DFT results

Within PET-MAD-S 1.6 (machine-learned potential), CdZrF6 (space group Fm-3m) is found to have a unit-cell volume (Z = 4) of 605.1 Å³.

monoclinic Mn2Al3Si3O11(OH)3 (space group P21/m) was studied in B3LYP, where its unit-cell volume (50 atoms) equals 466.5 Å³.